Calculations on HfZr<sub>6</sub>In<sub>5</sub> intermetallic [P2/m] with DFT (r2SCAN) yield a stiffness coefficient c<sub>44</sub> of 43.7 GPa, a stiffness coefficient c<sub>55</sub> of 25.7 GPa, a stiffness coefficient c<sub>66</sub> of 61.4 GPa, a stiffness coefficient c<sub>15</sub> of -24.6 GPa, a stiffness coefficient c<sub>25</sub> of 10.7 GPa and a stiffness coefficient c<sub>35</sub> of 8.8 GPa.

Calculations on the zirconium indium nitride Zr<sub>4</sub>In<sub>2</sub>N [I4<sub>1</sub>/amd] with DFT (r2SCAN) yield a stiffness coefficient c<sub>11</sub> of 235 GPa, a stiffness coefficient c<sub>12</sub> of 96.2 GPa, a stiffness coefficient c<sub>13</sub> of 74.9 GPa, a stiffness coefficient c<sub>33</sub> of 168 GPa, a stiffness coefficient c<sub>44</sub> of 40.0 GPa and a stiffness coefficient c<sub>66</sub> of 89.8 GPa.

Calculations on the lanthanum gallium selenide LaGaSe<sub>2</sub> [Pm] with r2SCAN+rVV10 and r2SCAN yield a stiffness coefficient c<sub>11</sub> of 102 GPa, a stiffness coefficient c<sub>12</sub> of 47.5 GPa, a stiffness coefficient c<sub>13</sub> of 38.7 GPa, a stiffness coefficient c<sub>22</sub> of 103 GPa, a stiffness coefficient c<sub>23</sub> of 39.1 GPa and a stiffness coefficient c<sub>33</sub> of 138 GPa.

With r2SCAN+rVV10, we obtain for the iron palladium telluride FePdTe<sub>4</sub> [P2/m] a stiffness coefficient c<sub>11</sub> of 55.0 GPa, a stiffness coefficient c<sub>12</sub> of 33.0 GPa, a stiffness coefficient c<sub>13</sub> of 32.0 GPa, a stiffness coefficient c<sub>22</sub> of 102 GPa, a stiffness coefficient c<sub>23</sub> of 34.6 GPa and a stiffness coefficient c<sub>33</sub> of 106 GPa.

Calculations on the barium indium gallium oxide Ba<sub>2</sub>InGaO<sub>5</sub> [Cmc2<sub>1</sub>] with DFT (r2SCAN) yield a stiffness coefficient c<sub>44</sub> of 42.3 GPa, a stiffness coefficient c<sub>55</sub> of 42.8 GPa and a stiffness coefficient c<sub>66</sub> of 48.6 GPa.

With DFT (r2SCAN), we obtain for the niobium zinc carbide Nb<sub>3</sub>ZnC<sub>2</sub> [P6<sub>3</sub>/mmc] a stiffness coefficient c<sub>11</sub> of 393 GPa, a stiffness coefficient c<sub>12</sub> of 103 GPa, a stiffness coefficient c<sub>13</sub> of 125 GPa, a stiffness coefficient c<sub>33</sub> of 278 GPa and a stiffness coefficient c<sub>44</sub> of 126 GPa.

With r2SCAN+rVV10, we obtain for RbAsSe<sub>2</sub> [C2/c] a stiffness coefficient c<sub>46</sub> of 0.1 GPa.

Calculations on δ-SrSiO<sub>3</sub> with DFT (r2SCAN) yield a stiffness coefficient c<sub>45</sub> of 4.3 GPa, a stiffness coefficient c<sub>46</sub> of -0.4 GPa and a stiffness coefficient c<sub>56</sub> of -8.4 GPa.

Calculations on the yttrium indium titanium sulfide Y<sub>3</sub>In<sub>3</sub>TiS<sub>8</sub> [R-3m] with r2SCAN+rVV10 yield a stiffness coefficient c<sub>11</sub> of 94.4 GPa, a stiffness coefficient c<sub>12</sub> of 21.9 GPa, a stiffness coefficient c<sub>13</sub> of 18.3 GPa, a stiffness coefficient c<sub>33</sub> of 66.6 GPa, a stiffness coefficient c<sub>44</sub> of 24.3 GPa and a stiffness coefficient c<sub>14</sub> of -8.0 GPa.

With DFT (r2SCAN), we obtain for ZrGe<sub>2</sub>O<sub>6</sub> [C2/c] a stiffness coefficient c<sub>11</sub> of 139 GPa, a stiffness coefficient c<sub>12</sub> of 69.5 GPa, a stiffness coefficient c<sub>13</sub> of 39.9 GPa, a stiffness coefficient c<sub>22</sub> of 151 GPa, a stiffness coefficient c<sub>23</sub> of 54.8 GPa and a stiffness coefficient c<sub>33</sub> of 155 GPa.

Calculations on C12H8MnN8 [P21] with r2SCAN+rVV10 yield a stiffness coefficient c<sub>44</sub> of 2.5 GPa, a stiffness coefficient c<sub>55</sub> of 2.3 GPa, a stiffness coefficient c<sub>66</sub> of 9.7 GPa, a stiffness coefficient c<sub>15</sub> of 0.2 GPa, a stiffness coefficient c<sub>25</sub> of 0.9 GPa and a stiffness coefficient c<sub>35</sub> of -4.3 GPa.

Calculations on ScHfRhPt intermetallic [F-43m] with DFT (r2SCAN) yield a stiffness coefficient c<sub>11</sub> of 204 GPa, a stiffness coefficient c<sub>12</sub> of 153 GPa and a stiffness coefficient c<sub>44</sub> of 55.2 GPa.

Calculations on the cesium potassium oxide CsK<sub>2</sub>O [P-1] with r2SCAN+rVV10 yield a stiffness coefficient c<sub>45</sub> of -0.1 GPa, a stiffness coefficient c<sub>46</sub> of 0.1 GPa and a stiffness coefficient c<sub>56</sub> of 0.0 GPa.

Calculations on AgCuO2 [P21/c] with DFT (r2SCAN) yield a stiffness coefficient c<sub>44</sub> of 30.8 GPa, a stiffness coefficient c<sub>55</sub> of 46.7 GPa, a stiffness coefficient c<sub>66</sub> of 45.0 GPa, a stiffness coefficient c<sub>15</sub> of 28.1 GPa, a stiffness coefficient c<sub>25</sub> of 8.5 GPa and a stiffness coefficient c<sub>35</sub> of -37.0 GPa.

Calculations on C<sub>14</sub>H<sub>22</sub>O<sub>8</sub>P<sub>2</sub>S<sub>2</sub> [P-1] with r2SCAN+rVV10 yield a stiffness coefficient c<sub>11</sub> of 18.7 GPa, a stiffness coefficient c<sub>12</sub> of 14.5 GPa, a stiffness coefficient c<sub>13</sub> of 8.2 GPa, a stiffness coefficient c<sub>22</sub> of 23.2 GPa, a stiffness coefficient c<sub>23</sub> of 10.0 GPa and a stiffness coefficient c<sub>33</sub> of 21.5 GPa.

With DFT (r2SCAN), we obtain for Y<sub>2</sub>Mg<sub>3</sub>Cu<sub>4</sub> intermetallic [C2/m] a stiffness coefficient c<sub>44</sub> of 38.4 GPa, a stiffness coefficient c<sub>55</sub> of 17.1 GPa, a stiffness coefficient c<sub>66</sub> of 45.9 GPa, a stiffness coefficient c<sub>15</sub> of 1.4 GPa, a stiffness coefficient c<sub>25</sub> of -0.5 GPa and a stiffness coefficient c<sub>35</sub> of -5.3 GPa.